First-principles data

With r²SCAN+SOC, we obtain for monoclinic Ni<sub>4</sub>Pd<sub>5</sub>Pt<sub>2</sub> (space group C2/m) a magnetocrystalline anisotropy constant of 1.53 MJ/m³, a magnetocrystalline anisotropy energy of 0.36 meV per magnetic atom, an anisotropy field B<sub>a</sub> of 8.2 T, a magnetic hardness parameter κ of 2.97, a theoretical maximum energy product of 43 kJ/m³ and a μ₀M_spin of 0.47 T.
Calculations on orthorhombic TiCuAl (space group Cmcm) with r2SCAN yield a ρλ along the worst axis of 22.7 ×10⁻¹⁶ Ω m² and a spin polarisation of the current of 17 %.
With r2SCAN, we obtain for orthorhombic ordered Hf<sub>2</sub>Te<sub>0.5</sub>S<sub>0.5</sub> (space group Pmma) a calculated density of 11.24 g cm⁻³ and an average nearest-neighbor distance of 2.748 Å.
With r2SCAN, we obtain for orthorhombic Mg<sub>3</sub>Ir<sub>2</sub>Cu (space group Cmmm) an Ir 5d projected DOS at the Fermi level (states/eV per Ir atom) of 0.29 and a Cu 3d projected DOS at the Fermi level (states/eV per Cu atom) of 0.046.
With r2SCAN, we obtain for monoclinic AgAuP<sub>3</sub> (space group C2/m) (300 K) a phonon frequency below which 50% of the heat is carried of 76 cm⁻¹ and a phonon frequency below which 90% of the heat is carried of 196 cm⁻¹.
Calculations on a lithium-for-zinc substitution (LiZn) in cubic ordered ZnSe<sub>0.75</sub>S<sub>0.25</sub> (space group P-43m) with HSE06 (remark: further charges may be stable) yield a (0/1−) level relative to the valence band maximum of 0.12 eV and a (0/1−) level's depth below the conduction band minimum of 2.46 eV.
With r2SCAN, we obtain for orthorhombic UReB<sub>4</sub> (space group Pbam) a U 6d projected DOS at the Fermi level (states/eV per U atom) of 0.16, a U 5f projected DOS at the Fermi level (states/eV per U atom) of 1.50, a Re 5d projected DOS at the Fermi level (states/eV per Re atom) of 0.29 and a B 2p projected DOS at the Fermi level (states/eV per B atom) of 0.056.
With strained cells' stresses (r²SCAN+rVV10), we obtain for tetragonal Ga<sub>2</sub>GeSe (space group I-42d) a longitudinal elastic stiffness given to AMSET of 110 GPa.
Calculations on a nitrogen-for-oxygen substitution (NO) in stetindite (CeSiO<sub>4</sub>) with r²SCAN with HSE06 band edges yield a luminescence band width at 300 K for capture of a hole by the defect with charge -1 of 0.57 eV.
Calculations on Sr2CaTeO6 (space group R-3) with r2SCAN yield a Ca quadrupolar coupling magnitude of 1.22 MHz, a highest pure quadrupole resonance frequency of calcium of 0.261 MHz, an electric field gradient (EFG) V<sub>zz</sub> at tellurium nuclei of 0.123 ×10²¹ V/m², a η<sub>Q</sub>(Te) of 0.00, an electric field gradient (EFG) V<sub>zz</sub> at oxygen nuclei of 9.66 ×10²¹ V/m² and a η<sub>Q</sub>(O) of 0.16.
With r2SCAN, we obtain for hexagonal YNi<sub>2</sub>In<sub>3</sub> (space group P6/mmm) a spectral reflectance R(λ) at 450 nm of 50 %, a spectral reflectance R(λ) at 550 nm of 50 %, a spectral reflectance R(λ) at 633 nm of 47 % and a spectral reflectance R(λ) at 650 nm of 47 %.
Calculations on NiCuAu (space group Cmcm) with r2SCAN yield a μ_0M_s of 0.084 T and a degree of spin polarisation at the Fermi energy of -30 %.
Calculations on the (10-10) rhombohedral KIBr<sub>2</sub> surface (space group R-3m) (t<sub>film</sub> = 9.1 Å) with HISS yield a surface electron affinity of 3.85 eV.
With r²SCAN+rVV10, we obtain for Im-3m Nb(110) on P63/mmc GaSe(0001) a shortest interatomic distance across the interface of 2.55 Å and an interface dipole (ID) of -0.0592 eV.
Calculations on hexagonal LaZnGe (space group P-6m2) with r2SCAN yield an electric field gradient (EFG) V<sub>zz</sub> at lanthanum nuclei of 3.71 ×10²¹ V/m², a η<sub>Q</sub>(La) of 0.00, a La quadrupolar coupling magnitude of 18.5 MHz, a highest pure quadrupole resonance frequency of lanthanum of 3.96 MHz, an electric field gradient (EFG) V<sub>zz</sub> at zinc nuclei of 1.93 ×10²¹ V/m² and a η<sub>Q</sub>(Zn) of 0.00.
With r²SCAN+rVV10, we obtain for triclinic TlAgPbAs<sub>2</sub>S<sub>5</sub> (space group P-1) an occupation n_6s per Tl atom of 1.9, a mean energy of the filled thallium 6s states measured from the valence band edge of -4.25 eV, an occupation n_6p per Tl atom of 1.0, an occupation n_4d per Ag atom of 9.8, a mean energy of the filled silver 4d states measured from the valence band edge of -3.03 eV and an occupation n_6s per Pb atom of 2.0.
Calculations on monoclinic Nb<sub>3</sub>Mo<sub>2</sub>CrN<sub>6</sub> (space group C2/m) with MVS (remark: not the ground state; doubtful) yield a density of states within about 0.4 eV of the Fermi energy of 0.453 states/eV per atom.
Calculations on the zirconium-germanium pair (ZrAl–GeAl) in w-AlN with HSE06 (remark: the host may rearrange around Ge_Al–Zr_Al(-2); shallow levels aren't counted) yield a lowest stable charge state of -2 e.
With r2SCAN, we obtain for orthorhombic Ba<sub>2</sub>Pd<sub>4</sub>Al<sub>3</sub> (space group Cmce) a lightness in the CIE L*a*b* color space of 75, an a* of 3, a b* value of 3 and a metric chroma C*<sub>ab</sub> of 4.
Calculations on the InAs/In<sub>0.1875</sub>Ga<sub>0.8125</sub>As<sub>0.1875</sub>Sb<sub>0.8125</sub> heterojunction, coherently strained to (001)-oriented GaP<sub>0.125</sub>Sb<sub>0.875</sub> with HSE06+SOC yield a conduction band discontinuity ΔE<sub>c</sub> (positive if higher in In<sub>0.1875</sub>Ga<sub>0.8125</sub>As<sub>0.1875</sub>Sb<sub>0.8125</sub>) of 0.644 eV, a valence band discontinuity ΔE<sub>v</sub> (positive if higher in InAs) of -0.568 eV, a calculated E<sub>g</sub>(InAs) of 0.310 eV and a calculated E<sub>g</sub>(In<sub>0.1875</sub>Ga<sub>0.8125</sub>As<sub>0.1875</sub>Sb<sub>0.8125</sub>) of 0.386 eV.
With r²SCAN+rVV10, we obtain for the V (110)/NiGe (011) interface a separation work of 3.77 J m⁻², a shortest interatomic distance across the interface of 2.39 Å and a work function difference (V minus NiGe) of 0.02 eV.
Calculations on the nitrogen-magnesium pair (NO–MgZn) in monoclinic InGaZnO<sub>4</sub> (space group P2/m) (ordered alloy) with HSE06 (remark: Mg_Zn–N_O(+5) has rearranged away from the named sites; Mg_Zn–N_O(+5) may not be converged; N_O(+5) may not be converged) yield an association energy for Fermi energy at the valence band edge (energy released on pairing) of -0.55 eV.
With r²SCAN-L, we obtain for Cs₂WBr₄I₂ (space group I4/mmm) (remark: doubtful: a missing or small moment may come from starting with too little spin, or none) a density of states within about 0.2 eV of the Fermi energy of 1.383 states/eV per atom.
With r2SCAN, we obtain for cubic Cr<sub>4</sub>RhIr (space group F-43m) a bulk elastic modulus of 288 GPa.